| formula | space group | method | permittivity at 633 nm (ε1) | permittivity at 633 nm (ε2) |
|---|---|---|---|---|
| In4Au4Ba | P42/nmc | DFT-r2SCAN | -9.7 | 19 |
| Zr5Si3Sb | P63/mcm | DFT-r2SCAN | 0.50 | 22 |
| Y2MgIn | P4/mmm | DFT-r2SCAN | -1.8 | 19 |
| NiErBC | P4/nmm | DFT-r2SCAN | 1.5 | 21 |
| Ga3Zr5S | P63/mcm | DFT-r2SCAN | 3.6 | 20 |
| Pd9Hf2Sb | P4/mmm | DFT-r2SCAN | 15 | 32 |
| CoNiCu | P4/nmm | DFT-r2SCAN | -12 | 21 |
| Sn2IrSrGe | I4mm | DFT-r2SCAN | -1.7 | 18 |